| Compound | Symmetry | Method | Result |
|---|---|---|---|
| Sr₃Nd₄O₉ | Cc | the Bethe-Salpeter equation (on r2SCAN's bands) | BSE-calculated electron–hole binding energy of the lowest-lying spin-singlet exciton 0.615 eV; energy of the lowest singlet exciton relative to the lowest triplet 68.3 meV; energy difference ΔE between the first non-dark singlet state and the lowest singlet state 0.000 meV |
| MnInTiSe₃ | P2₁/m | r²SCAN | mean net atomic charge of Mn from Bader analysis 0.99 e; mean net atomic charge of In from Bader analysis 0.68 e; mean net atomic charge of Ti from Bader analysis 1.59 e; mean net atomic charge of Se from Bader analysis -1.08 e |
| Ba2BiRuO6 | Fm-3m | r²SCAN | energy above the convex hull 0.0 meV per atom; cohesive energy 5.01 eV atom⁻¹; ρ_calc 7.40 g/cm³; spin-orbit-corrected formation energy per atom -1.991 eV atom⁻¹ |
| ScCd₃AlO₆ | R3m | GGA-PBEsol | lowest zone-centre optic mode frequency (negative when imaginary) 25.78 cm-1 |